DFT results

Task: estimate the DFT (PBE) result for NdTl2 (Imma, no. 74).
Answer: cell volume (12 atoms) 353.0 Å³

Q: What does PW91 give for RuPdNiSi6 (P3m1)?
A: The cell volume is 135.5 Å³ and the number of atoms in the cell is 9.

Q: What does PBE+D3 give for ZnGeN2 (zinc germanium nitride) (P-6m2, no. 187)?
A: The cell volume (4 atoms) is 53.81 Å³.

Q: What does PET-MAD-S 1.6 (machine-learned potential) give for Al3B5Si (Amm2)?
A: The cell volume is 173.7 Å³, the number of atoms in the cell is 18 and the volume per atom is 9.651 Å³.

Task: estimate the MACE-MPA-0 (machine-learned potential) result for Sr2MoO4 (Fmmm).
Answer: cell volume 414.0 Å³ and number of formula units Z 4

Q: What does r2SCAN meta-GGA give for AgAuCu3In (P3m1, no. 156)?
A: The cell volume (Z = 1) is 89.84 Å³.

Task: estimate the r2SCAN meta-GGA result for Li4Sr3CaGa2Al2N8 (P-1, no. 2).
Answer: cell volume 251.0 Å³, number of atoms in the cell 20 and volume per atom 12.55 Å³

Q: What does MACE-MPA-0 (machine-learned potential) give for PtTi (P4/mmm, no. 123)?
A: The cell volume is 31.71 Å³ and the number of atoms in the cell is 2.

Task: estimate the DFT (PBE) result for wurtzite aluminum nitride (P6_3mc, no. 186).
Answer: cell volume 42.69 Å³ and number of formula units Z 2

Q: What does r2SCAN meta-GGA give for La3CuGa3Ge2 (P-62m)?
A: The cell volume (9 atoms) is 203.2 Å³ and the volume per atom is 22.58 Å³.

Task: estimate the GFN1-xTB (tight binding) result for In2PAs (P-4m2, no. 115).
Answer: cell volume 109.0 Å³ and number of atoms in the cell 4

Task: estimate the DFT-LDA result for AlSi2TaO8 (I-4m2).
Answer: cell volume (Z = 2) 229.4 Å³

Task: estimate the PET-OMat-S (machine-learned potential) result for Al4B2N4AsP (Cm, no. 8).
Answer: cell volume 278.0 Å³, number of atoms in the cell 24 and volume per atom 11.58 Å³

Q: What does r2SCAN+D3(BJ) give for Si8H19AlCl2N2 (P21)?
A: The cell volume (64 atoms) is 927.9 Å³.

Task: estimate the SevenNet-0 (machine-learned potential) result for Ba2ZrTiO6 (Amm2, no. 38).
Answer: cell volume (20 atoms) 292.9 Å³ and volume per atom 14.65 Å³

Task: estimate the HSE06 hybrid DFT result for NaDyW2O8 (sodium dysprosium tungstate) (P2/c, no. 13).
Answer: cell volume 300.5 Å³ and number of atoms in the cell 24

Q: What does r2SCAN meta-GGA give for AgHgVO4 (C2, no. 5)?
A: The cell volume (Z = 4) is 397.9 Å³.

Task: estimate the PET-OMat-S (machine-learned potential) result for cubic perovskite samarium nickelate.
Answer: cell volume (Z = 1) 54.63 Å³ and volume per atom 10.93 Å³

Q: What does DFT (PBEsol) give for InGa3As2Sb2 (Pm)?
A: The cell volume is 215.3 Å³ and the number of formula units Z is 1.

Q: What does revPBE give for KCu4AsS4 (P2_1, no. 4) (remark: it relaxed far from the starting structure)?
A: The cell volume is 435.8 Å³, the number of atoms in the cell is 20 and the volume per atom is 21.79 Å³.

Task: estimate the SevenNet-l3i5 (machine-learned potential) result for Hf5AlSiC3 (R3m, no. 160).
Answer: cell volume (hexagonal axes) 467.3 Å³, number of atoms in the cell 30 and volume per atom 15.58 Å³

Task: estimate the MACE-MPA-0 (machine-learned potential) result for Mn3ZnN (Pm-3m, no. 221) (remark: not the ground state).
Answer: cell volume 55.59 Å³, number of atoms in the cell 5 and volume per atom 11.12 Å³

Task: estimate the PET-MAD-S 1.6 (machine-learned potential) result for CsKNa8Ba2 (P3m1, no. 156).
Answer: cell volume 594.1 Å³, number of formula units Z 1 and volume per atom 49.51 Å³

Q: What does PET-OMat-S (machine-learned potential) give for Ta2W3Mo2 (R-3m, no. 166)?
A: The cell volume (hexagonal axes, 21 atoms) is 347.2 Å³.